Simulation summary

YNiC2 [Amm2], element: Y; a learned potential, harmonic, on a structure that the potential relaxed and DFT didn't; frequency of the softest zone-centre optic mode with a machine-learning interatomic potential (negative when imaginary): 203 cm^-1; ML-potential frequency of the top Gamma-point phonon excluding the LO shift: 1361 cm^-1; minimum phonon frequency over cell-doubling q-points with a machine-learned interatomic potential (negative values denote imaginary frequencies): 96 cm^-1; largest imaginary phonon frequency from a machine-learning potential (given as negative, 0 if none): 0 cm^-1; maximum phonon frequency (machine-learning potential): 1361 cm^-1; average phonon frequency from a machine-learning interatomic potential: 404 cm^-1